1. α-PbBiVO5, under an applied pressure of 7.5 GPa: DFT (PBEsol) distance from oxygen to the furthest atom in its first coordination sphere 2.149 angstrom, relative volume change -13.93 %
2. amorphous Ta15.3Ti10.3Pb7.7O66.7: r2SCAN+rVV10 (remark: a learned potential made the glass) mean Born effective charge of oxygen -2.55 e, mean Born effective charge of lead 3.30 e, mean Born effective charge of tantalum 6.13 e, mean Born effective charge of titanium 4.88 e
3. ZnBe31O32 in #119: r2SCAN meta-GGA formation energy from the elements -2.9 eV per atom
4. indium(III) nitrate (In(NO3)3) in #9: r2SCAN meta-GGA Vzz at the In nucleus 3.04 ×10²¹ V/m², EFG asymmetry (In) 0.34, unsigned quadrupole coupling constant (QCC) of In 56.7 MHz, highest zero-field quadrupole resonance frequency of the In nuclei 9.36 MHz
5. GeSi3 in #187, (0001) biaxial strain, ε = -1%: PBEsol on HSE06 bands + SOC orientation-averaged electron mobility at 300 K 380.9 cm²/Vs, electron mobility at 300 K averaged over directions in the strained plane 532.8 cm²/Vs, electron mobility perpendicular to the strained plane at 300 K 77.07 cm²/Vs, μh (300 K, perpendicular to the strained plane) 1464 cm²/Vs
6. TiPt12In3 in P4/mmm: r2SCAN meta-GGA C11 307 GPa, C12 188 GPa, C13 188 GPa, C33 301 GPa, C44 90.1 GPa, C66 95.3 GPa
7. LaRh in #63: r2SCAN meta-GGA phonon cutoff energy 20 meV
8. tetragonal molybdenum dioxide, shear strain of +3.6% between the [110] and [001] directions: SevenNet-l3i5 (machine-learned potential) lowest optical phonon frequency at Γ (imaginary shown as negative) 124.4 cm-1
9. La4CTe in C2/c: r2SCAN meta-GGA total spin magnetic moment with spin-orbit coupling 1.00 μB per formula unit
10. Cu2HgGeTeSe3 in #8: r2SCAN+rVV10 copper 3d density of states at the Fermi energy per eV per copper atom 0.015, mercury 5d density of states at the Fermi energy per eV per mercury atom 0.001, germanium 4s density of states at the Fermi energy per eV per germanium atom 0.001, germanium 4p density of states at the Fermi energy per eV per germanium atom 0.001, tellurium 5s density of states at the Fermi energy per eV per tellurium atom 0.00, tellurium 5p density of states at the Fermi energy per eV per tellurium atom 0.016
11. KNa2AlH6 in #146: r2SCAN meta-GGA avg. Bader vol. (K) 22.1 Å^3, avg. Bader vol. (Na) 9.9 Å^3, avg. Bader vol. (Al) 4.8 Å^3, avg. Bader vol. (H) 14.7 Å^3
12. Ti6InAl5 in #71: r2SCAN meta-GGA largest spin magnetic moment in an atom-centered sphere 0.32 μ_B